Computed values

Compound & Space group & Case & Functional & Result \\
\hline
Mo2IrNi & P4/mmm & - & DFT (PBEsol) & K0 301 GPa \\
Na2Lu(CO3)2F & C2/c & - & r2SCAN meta-GGA & E_above_hull 16 meV/atom; atomization energy per atom 5.67 eV atom⁻¹; crystallographic density Dx 4.10 g cm⁻³ \\
Y6UO12 & R-3 & - & r2SCAN shifted to the HSE06 gap & n(0) 1.95; clamped-ion dielectric permittivity ε(∞) 3.82; index of refraction at 589 nm 1.99; birefringence Δn at long wavelengths 0.049; refractive-index anisotropy at 589 nm 0.052; Abbe number (νd) 38 \\
IrCuAl2 & Cmme & -2.4% uniaxial strain along [010] & HSE06 hybrid DFT & electronic DOS in a window of about ±0.2 eV centered on the Fermi energy 0.056 states/eV per atom; E_strain 7.807 meV/atom; uniaxial normal stress (compression negative) -7.830 GPa \\